Simulation summary

r²SCAN run on rhombohedral TiYN2 [R-3m] finished: energy width of the hyperbolic regime = 0.00 eV, C* value in CIELAB colour space = 4, L* colour parameter = 50, a* = 3, b* color value (+ yellow, − blue) = -3, minimum principal-axis plasma energy ħω_p,min = 5.14 eV